Computed values

LiAlB4 (P6/mmm), spin-orbit: if heavy by r2SCAN with the coupling to phonons → electronic heat capacity coefficient calculated with r2SCAN, after any correction for spin-orbit interaction 4.68 mJ/(mol K²)
Hf3Se2 (I4/mmm) by Eliashberg theory (on r2SCAN's linear response, with PBEsol's spin-orbit correction) → electronic heat capacity coefficient calculated with r2SCAN, after any correction for spin-orbit interaction 4.42 mJ/(mol K²), anisotropic Migdal–Eliashberg critical temperature Tc (r²SCAN, SOC-corrected where applicable) 0.0 K, electron-phonon coupling strength from r²SCAN with any correction for spin-orbit interaction 0.28, isotropic Eliashberg Tc (r2SCAN, SOC-corrected where applicable) 0.0 K, λ⟨ω²⟩ 49.8 meV², Allen-Dynes logarithmic average frequency ωln (r2SCAN, any SOC correction included) 11.2 meV
CaAlGe2 (P-3m1) by r2SCAN with the coupling to phonons → electronic heat capacity coefficient calculated with r2SCAN, after any correction for spin-orbit interaction 0.84 mJ/(mol K²)
FeCo3Si8 (Pm-3m), spin-orbit: if heavy by r2SCAN with the coupling to phonons → electronic heat capacity coefficient calculated with r2SCAN, after any correction for spin-orbit interaction 21.72 mJ/(mol K²)